Ti2Al in P-62m / HSE06 / volume: 16.6 Å³ per atom
C₉H₇ClN₂S₂ in P2₁, No. 4 / HSE06 / calculated band gap: 2.47 eV
MnNa₂RbS₄ in I-42m, No. 121 / HSE06 / calculated band gap: 1.89 eV
Ca₃CdTe₄ in P-43m, No. 215 / r2SCAN / formation energy: -1.35 eV per atom
Al₄In₂N₅P in P3m1, No. 156 / vdW-DF3-opt2 / volume: 13.7 Å³ per atom
Y2Pd4Ga3Sn in P-4m2 / r2SCAN / shear modulus: 29.5 GPa / Young's modulus: 81.5 GPa / Poisson ratio: 0.38 / density: 8.15 g/cm³ / hydrostatic bulk modulus: 112 GPa / universal anisotropy index: 0.91
GaTa₂ in P4₂/mnm, No. 136 / r2SCAN / bulk modulus: 191 GPa
fluorite hafnia / r2SCAN / formation energy: -3.72 eV per atom [experiment: HfO2 (phase not stated): formation enthalpy = -1113.7 kJ/mol, or -3.8476 eV/atom]